Sr2SeF2 (space group I4/mmm) by PET-MAD-S 1.6 (machine-learned potential) -> unit cell volume 207.8 Å³, number of atoms in the cell 10, volume per atom 20.78 Å³
C2Si3 (space group R3m, #160) by DFT (PBE) -> cell volume (hexagonal axes) 354.5 Å³, number of atoms in the cell 30
Se2TaTe2W (space group P3m1, #156) by PBE+rVV10L -> unit cell volume (Z = 1) 143.2 Å³
KAgSn (space group I4/mmm) by r2SCAN+rVV10 -> unit-cell volume (12 atoms) 362.0 Å³
La5AgAu4 (space group P4/mmm) by r2SCAN meta-GGA -> unit cell volume (Z = 1) 270.5 Å³
I4Rb2S (space group I4/mmm, #139) by HSE06 hybrid DFT -> volume of the unit cell 669.0 Å³, number of formula units Z 2
MoNTa (space group P4/nmm, #129) by DFT-LDA -> unit cell volume (6 atoms) 71.22 Å³
AgGeMnPt (space group F-43m, #216) by PET-OMat-S (machine-learned potential) -> volume of the conventional unit cell (16 atoms) 256.8 Å³
SnSi9 (space group Imm2) by GFN1-xTB (tight binding) -> volume of the unit cell (20 atoms) 454.8 Å³
LiAgRuCl6 (space group P-31c) by r2SCAN meta-GGA -> unit cell volume (18 atoms) 393.1 Å³, volume per atom 21.84 Å³
Pb3Sc5 (space group P6_3/mcm, #193) by PET-OMat (a learned potential that was trained on PBE), at its own relaxed structure and not DFT's -> cell volume V (Z = 2) 393.9 Å³
Ti3AlC (space group R-3m) by PET-OMat-S (machine-learned potential) -> conventional cell volume (hexagonal axes) 218.9 Å³, number of atoms in the cell 15, volume per atom 14.59 Å³
Ge4SnSe5 (space group R-3m) by DFT (PBE) -> volume of the conventional unit cell (hexagonal axes) 710.3 Å³, number of atoms in the cell 30
CaUF6 (space group P31m) by r2SCAN+U -> cell volume (24 atoms) 301.9 Å³
CrIn4 (space group Im-3m) by DFT-LDA -> cell volume V (10 atoms) 225.4 Å³
Ir2PtCuAl2 (space group C2) by PET-OMat-S (machine-learned potential) -> conventional cell volume 170.0 Å³, number of atoms in the cell 12, volume per atom 14.17 Å³
Al6As2P3Sb (space group Pmm2, #25) by PET-MAD-S 1.6 (machine-learned potential) -> cell volume 272.1 Å³, number of atoms in the cell 12
C3HfNbW (space group I4mm, #107) by r2SCAN meta-GGA -> cell volume 135.4 Å³, number of atoms in the cell 12
Cd2La5Sn (space group I4/mcm, #140) by DFT (PBEsol) -> unit cell volume 970.7 Å³, number of atoms in the cell 32
Cu2O5Sc2 (space group Pna2_1, #33) by r2SCAN+U -> volume of the conventional unit cell (36 atoms) 403.9 Å³
Cu4Ge3SiY2 (space group P-4m2, #115) by r2SCAN meta-GGA -> unit cell volume 164.6 Å³, number of atoms in the cell 10
ZrAsSe (space group P4/nmm) by r2SCAN meta-GGA -> volume of the conventional unit cell (Z = 2) 119.1 Å³
O3PbTi (space group P2_1/m, #11) by r2SCAN meta-GGA -> volume of the conventional unit cell (10 atoms) 152.8 Å³
C4Hf3Nb (space group Pm-3m, #221) by MS-PBEl -> cell volume V (Z = 1) 96.51 Å³, volume per atom 12.06 Å³